Simulation summary

r2SCAN+D3(BJ) run on TaS₂ (Cmcm, no. 63) finished: unit cell volume = 231.0 Å³, number of formula units Z = 4
r2SCANh run on B₃₇N₃₅ (Pm, no. 6) finished: conventional cell volume = 675.4 Å³, number of atoms in the cell = 72
r2SCAN+U+rVV10 run on CoCs₂Br₄ (Pnma, no. 62) finished: conventional cell volume = 1030 Å³, number of formula units Z = 4
SCAN run on SnIn₇Ni₄ (P4̄3m, no. 215) finished: unit cell volume = 230.6 Å³, number of atoms in the cell = 12
DFT (PBEsol) run on Al₃RhNb₂ (P6₃/mmc, no. 194) finished: volume of the unit cell = 182.5 Å³, number of formula units Z = 2
DFT-LDA run on MnCo7 (Fm-3m) (remark: doubtful) finished: cell volume V (Z = 4) = 309.2 Å³
PBE+D3(BJ) run on Rb₂FBr (P4/mbm, no. 127) finished: conventional cell volume (Z = 2) = 243.0 Å³, volume per atom = 30.37 Å³
PET-MAD-S 1.6 (machine-learned potential) run on In₄ClBr₃ (Cmmm, no. 65) finished: unit-cell volume = 487.8 Å³, number of atoms in the cell = 16
DFT (PBEsol) run on GaSc₂N₃ (Pmmm, no. 47) finished: volume of the unit cell = 128.4 Å³, number of atoms in the cell = 12, volume per atom = 10.70 Å³
optB86b-vdW run on PtPdAuGa (P4mm) finished: unit cell volume (4 atoms) = 61.65 Å³, volume per atom = 15.41 Å³
SevenNet-l3i5 (machine-learned potential) run on SnGe₃ (P4̄m2, no. 115) finished: unit-cell volume = 105.3 Å³, number of formula units Z = 1
DFT (PBEsol) run on Sn (Fm-3m) finished: unit-cell volume = 105.7 Å³, number of atoms in the cell = 4
r2SCAN+rVV10 run on Mn₂GeSe₅ (R3̄m, no. 166) finished: unit cell volume (hexagonal axes, 48 atoms) = 1023 Å³
PET-OMat-S (machine-learned potential) run on Fe₅Hf (F4̄3m, no. 216) finished: conventional cell volume (24 atoms) = 309.9 Å³
PBEsol+D3(BJ) run on Se (Pbam, no. 55) (remark: doubtful: it relaxed to a cell whose proportions differ from the given one's by over 8%) finished: unit cell volume = 84.39 Å³, number of atoms in the cell = 4, volume per atom = 21.10 Å³
r2SCAN meta-GGA run on Tl₂Te (P3̄m1, no. 164) finished: unit cell volume (Z = 1) = 109.0 Å³
MS2 run on CuCoMo₆ (Pm3̄, no. 200) finished: unit cell volume = 114.6 Å³, number of atoms in the cell = 8
r2SCAN meta-GGA run on GaInTe₂ (P6₃mc, no. 186) finished: unit cell volume = 277.0 Å³, number of formula units Z = 2
DFT (PBE) run on Ta₃CrSe₆ (P6₃22, no. 182) finished: cell volume V (20 atoms) = 404.6 Å³, volume per atom = 20.23 Å³
r2SCAN meta-GGA run on MoFeTi (Imma, no. 74) finished: conventional cell volume (12 atoms) = 172.4 Å³
DFT-LDA run on InSc₃N₄ (P4/mmm, no. 123) finished: volume of the unit cell = 90.48 Å³, number of atoms in the cell = 8
optB86b-vdW run on AgBiO2 (R-3m) finished: unit cell volume (hexagonal axes, Z = 3) = 221.9 Å³
r2SCAN meta-GGA run on VTl₂Cl₆ (Fm3̄m, no. 225) finished: unit-cell volume = 924.3 Å³, number of formula units Z = 4
DFT (PBE) run on B3 LiCl finished: cell volume = 168.3 Å³, number of atoms in the cell = 8